DFT results

With r2SCAN, we obtain for Al$_3$Fe$_5$O$_{12}$ in Pc a unit cell volume (Z = 2) of 400.4 Å³.

With r²SCAN+D4, we obtain for C$_4$H$_6$N$_4$O$_4$ in R$\bar{3}$ a unit cell volume (hexagonal axes) of 2913 Å³, a number of atoms in the cell of 324 and a volume per atom of 8.991 Å³.

Calculations on TaRuP in Pnma with r2SCAN yield a volume of the unit cell (Z = 4) of 167.4 Å³ and a volume per atom of 13.95 Å³.

Calculations on GeS$_2$Sc$_2$Te$_2$ in I$\bar{4}$m2 with r2SCAN yield a unit-cell volume (14 atoms) of 353.3 Å³.

Calculations on AgCdInS$_3$ in Cm with PET-OMat-S (machine-learned potential) yield a unit cell volume of 307.0 Å³, a number of atoms in the cell of 12 and a volume per atom of 25.59 Å³.

With r2SCAN, we obtain for α-tellurium(IV) oxide a conventional cell volume of 179.2 Å³ and a number of formula units Z of 4.

Calculations on GeNb$_3$S$_6$ in P6$_3$/mcm with r2SCAN yield a volume of the unit cell (20 atoms) of 396.2 Å³.

Calculations on AuInSn in Pmn2$_1$ with r2SCAN yield a unit cell volume of 147.9 Å³ and a number of atoms in the cell of 6.

Calculations on HfZr in Pm$\bar{3}$m with PET-OMat-S (machine-learned potential) yield a cell volume of 44.96 Å³ and a number of formula units Z of 1.

With r2SCAN, we obtain for Ag$_7$Al$_{12}$Ca$_2$ in P$\bar{6}$ a volume of the unit cell of 388.5 Å³ and a number of atoms in the cell of 21.

Calculations on Ag$_4$CaSr$_2$Zn$_3$ in P$\bar{4}$m2 with r2SCAN yield a conventional cell volume of 237.7 Å³, a number of atoms in the cell of 10 and a volume per atom of 23.77 Å³.

With PET-MAD-S 1.6 (machine-learned potential), we obtain for Cu$_2$HgSe$_3$SnTe in Cm a unit cell volume (16 atoms) of 417.3 Å³ and a volume per atom of 26.08 Å³.

With optB88-vdW, we obtain for Ag$_2$O$_2$Pd in Immm a unit cell volume of 140.5 Å³, a number of atoms in the cell of 10 and a volume per atom of 14.05 Å³.

Calculations on Na$_3$Sc$_3$Se$_8$Zr in R$\bar{3}$m with r2SCAN yield a unit cell volume (hexagonal axes, 45 atoms) of 1098 Å³.

Calculations on B35 iron monogermanide with LDA yield a conventional cell volume of 80.44 Å³ and a number of formula units Z of 3.

Calculations on sphalerite zinc monoselenide with r²SCAN+rVV10 yield a unit cell volume of 179.4 Å³ and a number of formula units Z of 4.